monoclinic Sr2UMoO6 in #14 by r2SCAN+U → theoretical direct band gap 2.34 eV, theoretical SOC-corrected band gap 2.07 eV
La3GaSe6 in Cmc21 by HSE06 → theoretical direct band gap 2.52 eV, theoretical SOC-corrected band gap 2.49 eV
orthorhombic ZnAlMoO4 in #63 by HSE06 → theoretical direct band gap 2.81 eV
monoclinic Cs2Pr2ThTe6 in #12 by HSE06 (remark: 4f levels left out) → theoretical direct band gap 2.33 eV, theoretical SOC-corrected band gap 1.78 eV, theoretical min. direct gap (incl. SOC) 2.26 eV
monoclinic Cs2SrNb2O7 in #12 by HSE06 → theoretical direct band gap 3.73 eV, theoretical SOC-corrected band gap 3.10 eV
orthorhombic C7H14Br2O3 in #31 by r2SCAN+rVV10 → theoretical direct band gap 4.80 eV
Al5C3N in P63/mmc by GW (G0W0 from r2SCAN) → theoretical direct band gap 3.40 eV, quasiparticle weight at the valence band maximum 0.78, QP renormalization factor Z_CBM 0.81